First-principles data

At the DFT-PBEsol level, K2PbI4 (space group C2/m, monoclinic) shows a maximum phonon frequency at Γ (simulation cell) of 115.1 1/cm.

According to rVV10, TiSeHI (space group Cm, monoclinic) has a maximum phonon frequency at Γ (simulation cell) of 895.9 1/cm.

According to PET-OMat-S (machine-learned potential), η-Mn3N2 (space group I4/mmm) (+3% biaxial strain in the (001) plane, other dimensions held) has a maximum phonon frequency at Γ (simulation cell) of 518.2 1/cm, a strain energy Es of 18.78 meV atom⁻¹ and an average in-plane stress (tensile positive) of 9.549 GPa.

At the DFT-PBEsol level, Cs2KRbCa4Sb4 (space group I4mm, tetragonal) shows a maximum phonon frequency at Γ (simulation cell) of 222.0 1/cm, an alloy formation enthalpy from the P4mm parent compounds CsRbCa2Sb2 and CsKCa2Sb2 of 0.098 meV atom⁻¹, a Voigt–Reuss–Hill shear modulus of 8.95 GPa, an E_Hill of 23.21 GPa, a VRH Poisson's ratio of 0.296 and an isotropic aggregate VP of 2.949 km/s.

At the MACE-MPA-0 (machine-learned potential) level, GaIn4As5 (space group Cm, monoclinic) shows a maximum phonon frequency at Γ (simulation cell) of 230.1 1/cm.

According to DFT-r2SCAN, NiCN2 (space group P-6m2) (at 4 GPa) has a maximum phonon frequency at Γ (simulation cell) of 2223 1/cm and a highest spin magnetic moment among all atomic sites of 1.527 μ_B.

According to DFT-HSE06, Rb3K3TeS2Se3 (space group R3) has a maximum phonon frequency at Γ (simulation cell) of 373.1 1/cm and an alloy formation enthalpy from the P3m1 parent compounds RbKTeSe and RbKSSe of 5.439 meV atom⁻¹.

At the DFT-r2SCAN level, cubic diamond (carbon) shows a maximum phonon frequency at Γ (simulation cell) of 1324 1/cm.